Computed values

NbPt4S6Se4 in P3m1 (+2.4% uniaxial strain along [11-20], other dimensions held) was studied in PBEsol+DMFT, where its linear specific heat coefficient γ equals 9.25 mJ/(mol K²).

Within PBEsol+DMFT, CoGaAl in P4<sub>2</sub>/mmc (+2% [001] uniaxial strain) is found to have a linear specific heat coefficient γ of 4.746 mJ/(mol K²).

WNi<sub>2</sub> in P6/mmm was studied in PBEsol+DMFT, where its linear specific heat coefficient γ equals 5.670 mJ/(mol K²).

Zr<sub>4</sub>MoN<sub>4</sub> in I4/m was studied in PBEsol+DMFT, where its linear specific heat coefficient γ equals 5.994 mJ/(mol K²).

Within PBEsol+DMFT, CrFe5Al4 in P4/mmm is found to have a linear specific heat coefficient γ of 48.45 mJ/(mol K²).

MgCo2B2 in I4/mmm was studied in PBEsol+DMFT, where its linear specific heat coefficient γ equals 3.115 mJ/(mol K²).

V5Ru4Co in P4/mmm (-0.75% biaxial strain in the (001) plane) was studied in PBEsol+DMFT, where its linear specific heat coefficient γ equals 74.18 mJ/(mol K²).

Within PBEsol+DMFT, V2CrW3Pt6 in C2/m (remark: not the ground state) is found to have a linear specific heat coefficient γ of 36.49 mJ/(mol K²).

Within PBEsol+DMFT, the Rh<sub>2</sub>CoAl(11-20) surface in P3m1 (5.4 Å thick film) is found to have a linear specific heat coefficient γ of 49.56 mJ/(mol K²).

NbNiPt in Pma2 was studied in PBEsol+DMFT, where its linear specific heat coefficient γ equals 15.714 mJ/(mol K²).

CaCo<sub>2</sub>Sn<sub>7</sub> in I4/mmm was studied in PBEsol+DMFT, where its linear specific heat coefficient γ equals 13.01 mJ/(mol K²).

Ta2Ti3N5 in P-6m2 was studied in PBEsol+DMFT, where its linear specific heat coefficient γ equals 25.63 mJ/(mol K²).